First-principles data

When TiP-type ZrP is calculated with r2SCAN, the conventional cell volume is 149.8 Å³ and the number of atoms in the cell is 8.
We ran SevenNet-0 (machine-learned potential) on Ta2RhCu (I4/mmm) and found that its cell volume (Z = 2) is 124.6 Å³.